cubic vanadium nitride (100) on tetragonal lanthanum oxyfluoride (001)
functional: r2SCAN+rVV10 with HSE06 band edges
remark: this method failed a lab check: a barrier's change between two metals on one substrate
n-type barrier height: 2.91 eV
p-type barrier height: 3.48 eV

Pd$_5$Ca$_2$Sb$_2$ (No. 123)
functional: DFT-r2SCAN
partial DOS of Ca 3d states at E$_F$ per eV and Ca atom: 0.19
partial DOS of Pd 4d states at E$_F$ per eV and Pd atom: 0.22
partial DOS of Sb 5s states at E$_F$ per eV and Sb atom: 0.042
partial DOS of Sb 5p states at E$_F$ per eV and Sb atom: 0.43

Ga$_3$Cu$_3$Te$_4$Se$_2$ (No. 5), substitutional Si impurity at the Ga site, on the 4c site with fractional coordinates (0.12, 1.0, 0.86)
functional: DD-RSH-CAM
charge-state transition level (1+/0) referenced to the VBM: 1.45 eV
charge-state transition level (1+/0) under the CBM: 0.21 eV
charge-state transition level (0/1−) referenced to the VBM: 1.55 eV
charge-state transition level (0/1−) under the CBM: 0.11 eV

Cr$_2$MoGe (No. 40)
functional: DFT-r2SCAN
elastic tensor component C$_{44}$: 119 GPa
elastic tensor component C$_{55}$: 104 GPa
elastic tensor component C$_{66}$: 102 GPa

Mg2Rh3Zn (Cmmm)
functional: DFT-r2SCAN
color coordinate L*: 76
a*: 2
CIE 1976 b* coordinate: 0.00
C* (CIELAB color): 2

RhY$_5$Se$_4$ (No. 139)
functional: DFT-r2SCAN
bulk modulus B: 80 GPa

Ga$_2$MgSc (No. 123)
functional: DFT-r2SCAN
remark: metallic, and in good metals electrons carry most of the heat
Pugh ratio (K/G): 1.22
compressional wave velocity: 5.68 km s⁻¹
shear wave velocity: 3.55 km s⁻¹
average elastic wave velocity v$_m$: 3.91 km s⁻¹
Debye temperature: 445 K
minimum lattice thermal conductivity: 1.0 W m-1 K-1

Ga$_4$Au$_3$PdY$_2$ (No. 115)
functional: DFT-r2SCAN
density of states at the Fermi energy: 0.46 per eV per atom

MoW$_2$Se$_4$S$_2$ (No. 156)
functional: r2SCAN and r2SCAN+rVV10
largest linear electro-optic coefficient: 0.87 pm/V
largest EO figure of merit n³r: 10.8 pm/V
largest n³r divided by the dielectric constant along the field: 2.01 pm/V

OsTh$_3$ (No. 63)
functional: DFT-r2SCAN
ΔE$_f$: -0.2 eV/atom

Co$_4$HfSc (No. 216)
functional: DFT-r2SCAN
V$_{zz}$(Sc): 0.00 ×10²¹ V/m²
V$_{zz}$(Hf): 0.00 ×10²¹ V/m²
V$_{zz}$(Co): -4.78 ×10²¹ V/m²
asymmetry parameter η of the Co EFG tensor: 0.00
magnitude of the Co quadrupole coupling constant: 48.6 MHz
highest zero-field quadrupole resonance frequency of the Co nuclei: 10.4 MHz

Ca$_5$B$_4$TeO$_{14}$ (No. 128)
functional: DFT-HSE06
theoretical band-gap energy: 4.8 eV